Computed values

As substituting for Ti in ilmenite-type ZnTiO3 (R-3) (1 in 8) was studied in PBEsol, where its energy of substitution equals 6.7 eV. A substitutional Si impurity at the Ge site in SrMg6Ge2 (P4/mmm) (1 out of 8) was studied in PBEsol, where its energy of substitution equals 0.3 eV. A substitutional Ca impurity at the La site (19-fold site) in La2Ti2SiO9 (C2/m) (1 out of 4) was studied in PBEsol, where its energy of substitution equals 4.0 eV. A substitutional Y impurity at the Sc site (12-fold site) in Sc6Sn2Si (P31m) (1 out of 18) was studied in r2SCAN, where its energy of substitution equals 0.4 eV. A substitutional Nb impurity at the Ag site (site 2 of 2) in Ag3PSe4 (Pmn2_1) (1 out of 12) was studied in r2SCAN (remark: doubtful: it includes the strain energy of another functional's geometry), where its energy of substitution equals -0.1 eV. Within PBEsol, a substitutional Hg impurity at the Al site in chalcopyrite silver aluminum sulfide (1 out of 8) is found to have an energy of substitution of 3.4 eV. Within r2SCAN, Pb substituting for Ta in Ta4N5 (I4/m) (1 in 16) is found to have an energy of substitution of 7.3 eV. Within PBEsol, a substitutional Rh impurity at the Au site in TiAu2 (I4/mmm) (1 out of 18) is found to have an energy of substitution of -0.7 eV.